Computed values

r²SCAN run on orthorhombic Sr2CaGa2Ge2 (Immm) finished: volume = 26.5 Å3/atom
r²SCAN run on monoclinic Ga5P4Sb (Cm), constrained to the Ga5As4Sb lattice finished: minimum optical phonon frequency ω_min at the Γ point (imaginary modes negative) = 67.72 1/cm
r²SCAN run on hexagonal lanthanum sesquioxide, migration of the N interstitial, q = -3 finished: barrier to migration along the (0 0 1) plane = 1.14 eV
HSE run on hexagonal CaAl2Si2 (P6_3/mmc) finished: calculated energy band gap = 0.00 eV; vs lab value: CaAl2Si2 (CaAl2Si2 type, P-3m1): band gap = 0 eV (a metal, no gap)
r²SCAN run on triclinic RuMo2Se4 (P-1) finished: second-order elastic constant C11 = 131 GPa, second-order elastic constant C12 = 9.6 GPa, second-order elastic constant C13 = 7.2 GPa, second-order elastic constant C22 = 132 GPa, second-order elastic constant C23 = 4.5 GPa, second-order elastic constant C33 = 126 GPa
r²SCAN run on SrPt2In5 (Immm) finished: unscreened free-electron (Drude) plasma energy = 4.69 eV, lowest principal unscreened plasma frequency = 4.25 eV, energy of the lowest plasmon mode = 12.11 eV, localized surface plasmon resonance quality factor −ε1/ε2 at 633 nm = 0.46, solar absorptance at zero transmittance = 36 %, daylight transmittance of a 10 nm film = 22 %
r²SCAN run on orthorhombic Ba2Au5Ge (Imm2) finished: interband contribution to ε2 at 3 eV = 9.9, interband contribution to ε2 at 5 eV = 5.3
r²SCAN run on tetragonal Ti2W2Rh (I4/mmm) finished: K0 = 226 GPa
r²SCAN run on CaS2 (C2/c) finished: minimum optical phonon frequency ω_min at the Γ point (imaginary modes negative) = 93.81 1/cm, average electronic part of the relative permittivity = 5.786, static refractive index n(0) averaged over directions = 2.405
r2SCAN+U run on triclinic NiTiGeO5 (P-1) finished: calculated energy band gap = 2.35 eV
HSE06 + spin-orbit coupling run on orthorhombic BaCaMgP2 (Cmc2_1) finished: conductivity-to-relaxation-time ratio (undoped, a direction, 900 K) = 0.0016 ×10¹⁸ per Ω m s, b-axis electrical conductivity per relaxation time σ/τ of the undoped material at 900 K = 0.00035 ×10¹⁸ per Ω m s, c-axis electrical conductivity per relaxation time σ/τ of the undoped material at 900 K = 0.0012 ×10¹⁸ per Ω m s
r²SCAN run on orthorhombic Gd2Ni2In (Cmmm) finished: K0 = 81 GPa
HSE run on trigonal Sc3As2S (P-3m1), ε_biax = +2.4% in the (0001) plane finished: minimum optical phonon frequency ω_min at the Γ point (imaginary modes negative) = 113.4 1/cm
r²SCAN run on pyrochlore cadmium osmate finished: net spin moment = 0.00 μB per atom
r²SCAN run on Ba5In3HfNb3O18 (C2/m) finished: net spin moment = 0.00 μB per atom
r²SCAN run on cubic TiPdCu4 (F-43m) finished: interband contribution to ε2 at 3 eV = 23, interband contribution to ε2 at 5 eV = 5.6
r2SCAN+U shifted to the HSE06 gap run on monoclinic manganic oxide (C2/c) finished: refractive index nb at 589 nm = 2.41, n (λ = 589 nm, E at 60° to a) = 2.61, 589 nm refractive index for polarization 29° off the c-axis = 2.83; vs lab value: Mn2O3 (phase not stated): refractive index = 2.33 (at 589 nm)
DFT-LDA run on tetragonal Co4Pt5In (P4/mmm) finished: ΔHf = -0.06 eV/atom
r2SCAN+U run on monoclinic K2NiSnO4 (C2) finished: nickel site moment = 1.65 μ_B
r²SCAN run on amorphous Co65Zr15Fe14B6 (remark: a learned potential made the glass) finished: harmonic heat capacity at 500 K = 0.399 J/g·K, harmonic heat capacity at 600 K = 0.403 J/g·K
r²SCAN run on rhombohedral MnWN2 (R3m) finished: calculated energy band gap = 0.47 eV
r²SCAN run on monoclinic CaAu2(SO4)4 (C2/m) finished: maximum phonon frequency = 1373 1/cm, maximum ωLO(Γ) = 1350 1/cm, phonon band center = 504 1/cm, Debye temperature from the mean lattice vibrational frequency = 966 K, width of the largest phonon bandgap = 135 1/cm, energy of zero-point lattice vibrations = 93.7 meV/atom
r²SCAN run on tetragonal Co2Pt3 (I4/mmm) finished: absorption cross section per unit volume of a small sphere in water from 400 to 700 nm = 12 μm²/μm³, absorption cross section per unit volume of a small sphere in water from 700 to 1350 nm = 3.2 μm²/μm³
r2SCAN+rVV10 run on C10H12N2O4S (P-1) finished: m*_DOS (electrons) = 3.0 m_e, effective DOS Nc (T = 300 K) = 1.3e+20 cm^-3, energy offset of the second conduction band from the first = 0.17 eV, mh* = 8.8 m_e, valence-band density-of-states effective mass = 9.0 m_e, Nv at 300 K = 6.8e+20 cm^-3
r²SCAN run on monoclinic Cu5SnO4(BO3)2 (P2_1/c), neutral V_Cu, Wyckoff position 2b (0.5, 0, 0), in the Cu-rich limit finished: formation energy of the unrelaxed defect = 3.91 eV, variation of the total magnetic moment = 1 μ_B
r2SCAN+rVV10 run on orthorhombic Tl2InCl3 (Cmcm) finished: me* along b = 0.43 m_e, electron mass parallel to the c-axis = 0.57 m_e, electron effective mass along [100] = 0.64 m_e
r²SCAN run on rhombohedral Sc4Ir2Pt (R-3m) finished: mean atoms-in-molecules (AIM) basin volume for Sc = 11.0 Å³, mean atoms-in-molecules (AIM) basin volume for Ir = 31.9 Å³, mean atoms-in-molecules (AIM) basin volume for Pt = 23.8 Å³
DFT-LDA run on beta-PtO2 (Pnnm), (100) surface, 8.9 Å film (remark: doubtful: it includes the strain energy of another functional's geometry) finished: γ_surf = 2.15 J m-2
OFR2 run on Nb5Mo3 (P4/mmm), +2% biaxial strain in the (100) plane, other dimensions held finished: average DOS within approximately ±0.2 eV of the Fermi level = 0.885 states/eV per atom
r²SCAN run on orthorhombic plutonium monosilicide (Pnma), (210) face, top layer Si, then Pu finished: direction-averaged surface stress (tensile positive) = 0.9 N/m
r²SCAN run on CsCl-type TmCd (Pm-3m) finished: ρ(300 K) = 21.0 micro-ohm cm
r2SCAN with HSE06 band edges run on Na2Te2O5 (C2/c), Te on Na's site, site 8f at 0.17 0.01 0.71 (remark: further charges may be stable) finished: 0–0 transition energy for hole capture starting from charge state -1 = 2.24 eV, Franck–Condon shift for hole capture at charge -1 = 0.98 eV, mean phonon energy ħω for hole capture at q = -1 = 37 meV, lower limit of the Huang-Rhys parameter for hole capture at q = -1 = 27.0, classical hole capture barrier from the configuration coordinate diagram (initial charge -1) = 0.40 eV, emission maximum assuming radiative hole capture by a center of charge -1 = 1.26 eV